Q: What does r2SCAN give for Sr5Ni2Sn (I4/mcm)?
A: The unit-cell volume (Z = 4) is 1043 Å³.

Q: What does AM05 give for B3 BeTe?
A: The unit-cell volume (Z = 4) is 177.8 Å³.

Q: What does r2SCAN give for Ag1 La2 Rh3 Sb4 (P-4m2, tetragonal)?
A: The unit-cell volume is 224.6 Å³ and the number of formula units Z is 1.

Task: estimate the r2SCAN+rVV10 result for Hg4 Mg1 Te5 (I-4, tetragonal).
Answer: unit-cell volume 688.8 Å³ and number of formula units Z 2

Task: estimate the r2SCAN+D3(BJ) result for Al1 B2 N3 (Cmc2_1, orthorhombic).
Answer: unit-cell volume 171.3 Å³ and number of atoms in the cell 24

Q: What does PBEsol give for Cd2 S1 Se5 Zn4 (Cm, monoclinic)?
A: The unit-cell volume (Z = 2) is 569.3 Å³.

Q: What does r2SCAN+rVV10 give for CdNbIr2 (P4/mmm)?
A: The unit-cell volume is 64.97 Å³ and the number of formula units Z is 1.

Task: estimate the r2SCAN+D4 result for ordered Rb0.5Li0.5I0.5Br0.5 (R3m, rhombohedral).
Answer: unit-cell volume (hexagonal axes) 401.0 Å³ and number of atoms in the cell 12

Q: What does LDA give for Nb6CN5 (P-31m)?
A: The unit-cell volume is 124.1 Å³ and the number of formula units Z is 1.

Q: What does r2SCAN+rVV10 give for H1 N1 O3 (Cmc2_1, orthorhombic)?
A: The unit-cell volume (20 atoms) is 224.8 Å³ and the volume per atom is 11.24 Å³.

Task: estimate the HSE06 result for Mg4 S1 Te4 Zn1 (P1, triclinic).
Answer: unit-cell volume 302.2 Å³ and number of formula units Z 1

Task: estimate the PBEsol result for YSc2GaO (P4/mmm).
Answer: unit-cell volume 86.78 Å³ and number of formula units Z 1

Task: estimate the PBEsol result for MoMn3Ge4 (R3).
Answer: unit-cell volume (hexagonal axes) 326.3 Å³, number of atoms in the cell 24 and volume per atom 13.60 Å³

Task: estimate the r2SCAN result for Mg3Zr2NbN6 (C2/m).
Answer: unit-cell volume (24 atoms) 266.2 Å³

Q: What does PBE give for BiSmCuO4 (I4mm)?
A: The unit-cell volume is 195.8 Å³ and the number of formula units Z is 2.

Task: estimate the r2SCAN result for FeSe2 (Pa-3).
Answer: unit-cell volume 192.1 Å³ and number of atoms in the cell 12

Q: What does HSE06 give for Nb2 O7 Sn2 (C2/m, monoclinic)?
A: The unit-cell volume (22 atoms) is 319.2 Å³ and the volume per atom is 14.51 Å³.

Task: estimate the SevenNet-0 (machine-learned potential) result for Al1 Ti1 (Fd-3m, cubic).
Answer: unit-cell volume (16 atoms) 273.7 Å³

Q: What does MACE-MPA-0 (machine-learned potential) give for YAgOSe (P4/nmm)?
A: The unit-cell volume is 151.1 Å³, the number of atoms in the cell is 8 and the volume per atom is 18.88 Å³.

Task: estimate the r2SCAN result for GeSn8C (R3m).
Answer: unit-cell volume (hexagonal axes) 904.8 Å³ and number of formula units Z 3

Task: estimate the MACE-MPA-0 (machine-learned potential) result for Cs2MgGe (Cmcm).
Answer: unit-cell volume (16 atoms) 713.1 Å³ and volume per atom 44.57 Å³

Q: What does r2SCAN give for TaMnZn (Ama2)?
A: The unit-cell volume (Z = 8) is 330.2 Å³.

Task: estimate the PET-OMat-S (machine-learned potential) result for ordered SnS0.5Te0.5 (R-3m, rhombohedral).
Answer: unit-cell volume (hexagonal axes) 344.1 Å³, number of atoms in the cell 12 and volume per atom 28.68 Å³

Task: estimate the r2SCAN result for N3 Nb1 Zr3 (Cmcm, orthorhombic).
Answer: unit-cell volume 372.1 Å³ and number of atoms in the cell 28

Q: What does rev-vdW-DF2 give for Mo2 S3 Se5 Sn2 (Pm, monoclinic)?
A: The unit-cell volume is 270.0 Å³, the number of formula units Z is 1 and the volume per atom is 22.50 Å³.

Task: estimate the MS-PBEl result for Hf1 Ir1 Mn1 Ti1 (P4mm, tetragonal).
Answer: unit-cell volume (4 atoms) 60.05 Å³

Q: What does PBEsol give for Ag1 Al1 Ti2 (P4/mmm, tetragonal)?
A: The unit-cell volume (4 atoms) is 63.88 Å³.

Task: estimate the PBEsol+D3(BJ)+SOC result for ordered In0.5Al0.5P0.25As0.75 (Pmm2, orthorhombic).
Answer: unit-cell volume (8 atoms) 191.5 Å³

Task: estimate the LDA result for Mg2 Si1 (Fm-3m, cubic).
Answer: unit-cell volume 246.3 Å³, number of atoms in the cell 12 and volume per atom 20.52 Å³

Q: What does PBEsol give for B4 Mn3 (Immm, orthorhombic)?
A: The unit-cell volume (Z = 2) is 108.2 Å³ and the volume per atom is 7.726 Å³.

Task: estimate the BEEF-vdW result for Al1 N2 V7 (Fm-3m, cubic).
Answer: unit-cell volume 488.8 Å³, number of atoms in the cell 40 and volume per atom 12.22 Å³

Q: What does CHGNet 0.3.0 (machine-learned potential) give for C4 Mg1 Os2 Zr1 (P4mm, tetragonal)?
A: The unit-cell volume (Z = 1) is 97.75 Å³ and the volume per atom is 12.22 Å³.